Calculations on hexagonal Hf5Al3 in P63/mcm, No. 193 with r2SCAN meta-GGA yield a total spin moment M_spin with spin–orbit coupling (SOC) of 0.35 μB per formula unit.

With r2SCAN meta-GGA, we obtain for rhombohedral Sr2Pt7 in R-3m, No. 166 a ρ × λ (worst axis) of 31.1 ×10⁻¹⁶ Ω m².

Calculations on Cd2TiSe2S2 in Fmm2 (on the lattice of Cd2SnSe2S2) with DFT (PBEsol) yield a lowest zone-center optical phonon frequency (negative if imaginary) of 41.34 cm⁻¹, an average high-frequency dielectric constant of 7.165 and an isotropically averaged refractive index n(λ → ∞) of 2.677.

Calculations on rhombohedral KTaF6 in R-3m, No. 166 with r2SCAN meta-GGA yield a direction-averaged hole mass mh (harmonic mean) of 3.607 m0.